Simulation summary

Q: What does drift-diffusion with HSE06 capture coefficients and radiative matrix elements give for Ba in 10 nm of Ga19In17N36?
A: The log₁₀ IQE at 10 A/cm² is -2.18 %.